DFT results

When Ba$_2$H$_3$Br in P-3m1 is calculated with r2SCAN, quasi-harmonic to first order, the mean linear thermal expansion at 300 K by r2SCAN is 24.2 10⁻⁶/K and the mean Grüneisen parameter at 300 K by r2SCAN is 1.64.

When half-Heusler MgNiSb is calculated with r2SCAN, quasi-harmonic to first order, the mean linear thermal expansion at 300 K by r2SCAN is 13.6 10⁻⁶/K, the mean linear thermal expansion from 300 to 1000 K by r2SCAN is 14.4 10⁻⁶/K, the mean Grüneisen parameter at 300 K by r2SCAN is 1.72 and the thermal pressure coefficient at 300 K by r2SCAN is 3.67 MPa/K.

When Ho6WO12 in R-3 is calculated with r2SCAN, quasi-harmonic to first order, the mean linear thermal expansion at 300 K by r2SCAN is 8.2 10⁻⁶/K, the mean linear thermal expansion from 300 to 1000 K by r2SCAN is 9.3 10⁻⁶/K, the mean Grüneisen parameter at 300 K by r2SCAN is 1.59 and the thermal pressure coefficient at 300 K by r2SCAN is 3.94 MPa/K.

When Na2AuP in Cmcm is calculated with r2SCAN, quasi-harmonic to first order, the mean linear thermal expansion at 300 K by r2SCAN is 30.1 10⁻⁶/K and the mean Grüneisen parameter at 300 K by r2SCAN is 1.66.

We ran r2SCAN, quasi-harmonic to first order on Na2LiBr3 in P-3m1 and found that its mean linear thermal expansion at 300 K by r2SCAN is 47.6 10⁻⁶/K and its mean Grüneisen parameter at 300 K by r2SCAN is 2.01.